Simulation summary

r2SCAN+rVV10 run on GaZr2C (space group R3m) finished: unit cell volume (hexagonal axes, 12 atoms) = 203.1 Å³, volume per atom = 16.93 Å³
MACE-MPA-0 (machine-learned potential) run on Nb3AsN (space group Pm-3m) finished: unit cell volume = 76.76 Å³, number of atoms in the cell = 5
PET-OMAD-S (machine-learned potential) run on zinc-blende BeS (space group F-43m) finished: unit cell volume (8 atoms) = 113.3 Å³, volume per atom = 14.17 Å³
r2SCAN+rVV10 run on RhCuF5 (space group C2/c) finished: unit cell volume (Z = 4) = 348.0 Å³
PBE+D3 run on A7 Sb finished: unit cell volume (hexagonal axes) = 188.5 Å³, number of atoms in the cell = 6
LDA run on GaScMgO4 (space group R3m) finished: unit cell volume (hexagonal axes) = 229.4 Å³, number of atoms in the cell = 21
r2SCAN+rVV10 run on Sn2Bi2Se5 (space group P-3m1) finished: unit cell volume (Z = 1) = 252.9 Å³
HSE run on cristobalite-like BPO4 finished: unit cell volume = 128.6 Å³, number of formula units Z = 2
GGA-PBEsol run on MgEuSb (space group I4/mmm) finished: unit cell volume = 319.0 Å³, number of atoms in the cell = 12
rev-vdW-DF2 run on MnBaAsCl (space group Cm) finished: unit cell volume = 231.0 Å³, number of formula units Z = 2, volume per atom = 28.87 Å³
r2SCAN+rVV10 run on Hf2Se (space group P63/mmc) finished: unit cell volume (6 atoms) = 123.9 Å³
PET-OMAD-S (machine-learned potential) run on SnGeTeSe (space group P1) finished: unit cell volume = 217.6 Å³, number of formula units Z = 2